DFT results

Compound & Space group & System & Method & Remark & Midgap formation energy [eV] \\
\hline
benitoite-type BaSnSi₃O₉ & - & Hᵢ, at the defect's most favorable μ limit & r²SCAN with HSE06 band edges & further charges may be stable & 0.99 \\
IrS2 & Pnma & As on S's site, site 4c at 0.26 0.25 0.68, in the growth that favours it most & r²SCAN with HSE06 band edges & - & 0.56 \\